Simulation summary

FeZrF6 in P-1, no. 2 by r2SCAN+U => effective mass of electrons at an angle of 22° to the crystallographic c axis 4.6 m₀, effective mass of electrons at an angle of 45° to the normal of the (100) plane 13 m₀
Rb2CoI4 in P21/m by r2SCAN+U+rVV10 => effective mass of electrons at an angle of 15° to the crystallographic c axis 14 m₀, b-axis electron effective mass 48 m₀
NbHTeS in R3m, no. 160 by r2SCAN+rVV10 => conduction-band effective mass parallel to the ab plane 0.76 m₀, electron effective mass along the c axis 0.72 m₀
K2UAs2Se6 in P-1, no. 2 by r2SCAN+rVV10 => b-axis electron effective mass 7.2 m₀
Ga3O3(PO4) in R3m, no. 160 by r²SCAN => conduction-band effective mass parallel to the ab plane 0.37 m₀, electron effective mass along the c axis 0.34 m₀
KLaTe4 in P4/nbm, no. 125 by r2SCAN+rVV10 => conduction-band effective mass parallel to the ab plane 0.36 m₀, electron effective mass along the c axis 8.1 m₀
NaBaUN3 in C2/c, no. 15 by r²SCAN => electron effective mass along an axis tilted 9 degrees from [10−1] 2.3 m₀, b-axis electron effective mass 3.6 m₀, electron effective mass along an axis tilted 9 degrees from [101] 7.0 m₀
RbHo(SeO4)2 in P-3, no. 147 by r²SCAN => conduction-band effective mass parallel to the ab plane 0.59 m₀, electron effective mass along the c axis 0.68 m₀
K6AgF12 in R-3 by r²SCAN => conduction-band effective mass parallel to the ab plane 15 m₀, electron effective mass along the c axis 12 m₀
CeVBr6 in C2/m, no. 12 by r2SCAN+U+rVV10 => me* along [101] 4.7 m₀
Rb5LaMo4O16 in P2/m by r²SCAN => b-axis electron effective mass 4.2 m₀, me* at 4° from a 11 m₀, electron effective mass along a direction 4° from the reciprocal axis c* 50 m₀
TlInGa2I4 in P2/m, no. 10 by r2SCAN+rVV10 => electron effective mass along a direction 5° from the reciprocal axis c* 0.28 m₀, electron mass transverse to that direction 0.31 m₀